Formula & Symmetry & Method & Bulk modulus [GPa] & lab value \\
\hline
Mg3 Rh1 Sc4 & P4/mmm, tetragonal & r²SCAN & 54.1 & - \\
wurtzite InN & P63mc & r²SCAN & 140 & bulk modulus 140 GPa (wurtzite, X-ray) \\